DFT results

Fm-3m SrO(100) on I-42d ZnSiAs2(100); r²SCAN+rVV10; work of separation 0.360 J/m²; shortest distance across 1.83 Å; interface dipole -2.03 eV
Na3WN3 [Cc]; r2SCAN; mean electron effective mass 0.83 m_e
P213 RuSi(110) on P-4m2 AlInAs2(112) [zincblende (110)]; r²SCAN+rVV10; work of separation 1.81 J/m²; shortest distance across 2.41 Å; interface dipole 0.90 eV
olivine-type lithium nickel phosphate; revPBE (remark: the highest polar mode's); TO phonon at Γ 1059 cm⁻¹
GaAlN2 [Pmc21]; r2SCAN; mean linear thermal expansion (100 K) 0.5 ppm/K; mean linear thermal expansion (200 K) 2.0 ppm/K; mean linear thermal expansion (300 K) 3.4 ppm/K; mean linear thermal expansion (400 K) 4.3 ppm/K; mean linear thermal expansion (500 K) 4.9 ppm/K; mean linear thermal expansion (700 K) 5.4 ppm/K
Fe3Ni3Ir2 [Immm]; r2SCAN; states at Fermi level with spin-orbit coupling 0.93 per eV per atom; cohesive energy with spin-orbit coupling 5.10 eV/atom
ordered Sc0.75Al0.25N [Pmmn]; PBEsol; lowest optical phonon at the zone centre (negative if imaginary) 89.23 cm⁻¹; mean lattice thermal conductivity at 300 K 10.84 W/(m K); mean lattice thermal conductivity at 300 K with a single isotope of each element 10.85 W/(m K)
Li2ZnSiTe4 [I-4]; SCAN0; volume 29 Å³/atom